[LDA] TiO2-II (Pbcn): cell volume = 119.1 Å³, number of formula units Z = 4
[PBEsol] NaMg14Ta (No. 187): cell volume = 352.8 Å³, number of formula units Z = 1, volume per atom = 22.05 Å³
[PBEsol] Ca2CoCuN2 (No. 47): cell volume = 87.75 Å³, number of atoms in the cell = 6
[PET-OMat-S (machine-learned potential)] Sn4CdTe5 (No. 87): cell volume (20 atoms) = 641.8 Å³
[PBE+U] Cs2VW5O18 (No. 65): cell volume (Z = 2) = 755.0 Å³
[PET-MAD-S 1.6 (machine-learned potential)] Ta3VO10 (Pm): cell volume = 187.0 Å³, number of atoms in the cell = 14
[r²SCAN] Ho5SiSe5 (No. 12): cell volume = 563.6 Å³, number of atoms in the cell = 22, volume per atom = 25.62 Å³
[r²SCAN] Ca2InN (No. 63): cell volume (Z = 4) = 351.7 Å³
[r2SCANh] Li4GeS4 (No. 62): cell volume = 669.2 Å³, number of atoms in the cell = 36
[r2SCAN+SOC] AuCuSb2 (No. 38): cell volume (Z = 2) = 184.8 Å³, volume per atom = 23.09 Å³
[HISS] GaAl3As2PSb (No. 6): cell volume = 187.9 Å³, number of formula units Z = 1
[r²SCAN] Nb3P2Se5 (I4mm): cell volume (40 atoms) = 739.2 Å³
[LDA] Cs2Ca2PAs (No. 99): cell volume = 199.7 Å³, number of atoms in the cell = 6, volume per atom = 33.28 Å³
[r²SCAN] Ba3SrGa2Sb2O12 (No. 160): cell volume (hexagonal axes) = 819.6 Å³, number of formula units Z = 3
[rev-vdW-DF2] H2TeO4 (No. 19): cell volume = 317.4 Å³, number of atoms in the cell = 28
[r2SCAN+U] Rb2NaPu3O12 (R-3m): cell volume (hexagonal axes) = 952.6 Å³, number of atoms in the cell = 54
[r²SCAN] ScMg4 (No. 166): cell volume (hexagonal axes) = 341.6 Å³, number of atoms in the cell = 15
[PBEsol] LuAu4In (Cmmm): cell volume (Z = 2) = 224.9 Å³
[SOGGA] SmLa2O4Cl (No. 123): cell volume (Z = 1) = 143.2 Å³, volume per atom = 17.91 Å³
[PBEsol] Ni6AuAg3In2 (No. 156): cell volume = 185.5 Å³, number of formula units Z = 1, volume per atom = 15.46 Å³
[r²SCAN] PdNiCu4 (No. 123): cell volume (6 atoms) = 71.21 Å³
[PBEsol] InHBr (No. 12): cell volume = 345.2 Å³, number of formula units Z = 4
[PET-MAD-S 1.6 (machine-learned potential)] AgHBrI (No. 6): cell volume = 116.3 Å³, number of atoms in the cell = 4
[PBEsol] rhombohedral BiAlO3 (No. 161): cell volume (hexagonal axes, Z = 6) = 329.9 Å³
[r2SCAN+rVV10] Ba3SnN (No. 194): cell volume (Z = 2) = 336.6 Å³
[HSE06] GaAl4N5 (No. 160): cell volume (hexagonal axes, 60 atoms) = 636.0 Å³, volume per atom = 10.60 Å³
[HISS+SOC] Cs3AuI2 (I4/mmm): cell volume = 676.2 Å³, number of formula units Z = 2, volume per atom = 56.35 Å³
[r2SCAN+rVV10] Bi2CoTe5 (No. 2): cell volume = 1005 Å³, number of atoms in the cell = 32, volume per atom = 31.42 Å³
[r²SCAN] Y2N (No. 166): cell volume (hexagonal axes) = 379.9 Å³, number of formula units Z = 6
[r²SCAN] YCoSi (No. 62): cell volume = 201.5 Å³, number of formula units Z = 4
[r2SCAN+D3(BJ)+SOC] ScSiS3 (No. 162): cell volume (Z = 2) = 212.1 Å³
[PBEsol] zinc-blende ZnS: cell volume = 154.1 Å³, number of formula units Z = 4, volume per atom = 19.26 Å³